When monoclinic Ba2CaAg2S4 (space group #12) is calculated with r²SCAN+rVV10, the one-dimensional rms displacement of Ag atoms at 298 K is 0.136 Å, the one-dimensional rms displacement of Ba atoms at 298 K is 0.099 Å, the one-dimensional rms displacement of Ca atoms at 298 K is 0.100 Å and the one-dimensional rms displacement of S atoms at 298 K is 0.099 Å. We ran DFT-r2SCAN on monoclinic Na3SbO4 (space group #13) and found that its one-dimensional rms displacement of Na atoms at 298 K is 0.113 Å, its one-dimensional rms displacement of Sb atoms at 298 K is 0.062 Å and its one-dimensional rms displacement of O atoms at 298 K is 0.079 Å. We ran DFT-r2SCAN on tetragonal ordered Ba0.75Ca0.25F2 (space group #139) and found that its one-dimensional rms displacement of Ba atoms at 298 K is 0.089 Å, its one-dimensional rms displacement of Ca atoms at 298 K is 0.095 Å and its one-dimensional rms displacement of F atoms at 298 K is 0.114 Å. When SrMg2Pt (space group Cmcm) is calculated with DFT-r2SCAN, the one-dimensional rms displacement of Sr atoms at 298 K is 0.112 Å, the one-dimensional rms displacement of Mg atoms at 298 K is 0.111 Å and the one-dimensional rms displacement of Pt atoms at 298 K is 0.102 Å. When tetragonal MgZn2BeO4 (space group #121) is calculated with DFT-r2SCAN, the one-dimensional rms displacement of Mg atoms at 298 K is 0.078 Å, the one-dimensional rms displacement of Zn atoms at 298 K is 0.078 Å, the one-dimensional rms displacement of Be atoms at 298 K is 0.077 Å and the one-dimensional rms displacement of O atoms at 298 K is 0.075 Å. When orthorhombic YCoGe2 (space group #63) is calculated with DFT-r2SCAN, the one-dimensional rms displacement of Y atoms at 298 K is 0.083 Å, the one-dimensional rms displacement of Co atoms at 298 K is 0.081 Å and the one-dimensional rms displacement of Ge atoms at 298 K is 0.085 Å. We ran DFT-r2SCAN on monoclinic PdGaTeO6 (space group #15) and found that its one-dimensional rms displacement of Pd atoms at 298 K is 0.056 Å, its one-dimensional rms displacement of Ga atoms at 298 K is 0.067 Å, its one-dimensional rms displacement of Te atoms at 298 K is 0.055 Å and its one-dimensional rms displacement of O atoms at 298 K is 0.073 Å. When triclinic Rb4CuSi2O7 (space group #2) is calculated with DFT-r2SCAN, the one-dimensional rms displacement of Rb atoms at 298 K is 0.135 Å, the one-dimensional rms displacement of Cu atoms at 298 K is 0.106 Å, the one-dimensional rms displacement of Si atoms at 298 K is 0.100 Å and the one-dimensional rms displacement of O atoms at 298 K is 0.133 Å.